With r2SCAN+D4, we obtain for YbOBr (Pmmn) a cell volume V (Z = 2) of 137.7 Å³. With DFT (r2SCAN), we obtain for Mn2CoAl (Fm-3m) a unit-cell volume (Z = 4) of 207.0 Å³.